{"formula": "amorphous Hf-Al-O-N (cation ratio Hf:Al = 74:26, N/(N+O) = 0.34)", "xc": "r²SCAN+rVV10", "remark": "a learned potential made the glass; this method failed its lab check; its conductivities tend to be low", "thermal conductivity at 100 K from Allen-Feldman theory [W m⁻¹ K⁻¹]": 0.372, "thermal conductivity at 150 K from Allen-Feldman theory [W m⁻¹ K⁻¹]": 0.518, "thermal conductivity at 200 K from Allen-Feldman theory [W m⁻¹ K⁻¹]": 0.635, "thermal conductivity at 250 K from Allen-Feldman theory [W m⁻¹ K⁻¹]": 0.724, "thermal conductivity at 400 K from Allen-Feldman theory [W m⁻¹ K⁻¹]": 0.876, "thermal conductivity at 500 K from Allen-Feldman theory [W m⁻¹ K⁻¹]": 0.925}
{"formula": "amorphous Si-Al-O-N (cation ratio Si:Al = 57:43, N/(N+O) = 0.1)", "xc": "r²SCAN+rVV10", "remark": "a learned potential made the glass; this method failed its lab check; its conductivities tend to be low", "thermal conductivity at 100 K from Allen-Feldman theory [W m⁻¹ K⁻¹]": 0.470, "thermal conductivity at 150 K from Allen-Feldman theory [W m⁻¹ K⁻¹]": 0.698, "thermal conductivity at 200 K from Allen-Feldman theory [W m⁻¹ K⁻¹]": 0.865, "thermal conductivity at 250 K from Allen-Feldman theory [W m⁻¹ K⁻¹]": 0.987, "thermal conductivity at 400 K from Allen-Feldman theory [W m⁻¹ K⁻¹]": 1.20, "thermal conductivity at 500 K from Allen-Feldman theory [W m⁻¹ K⁻¹]": 1.27}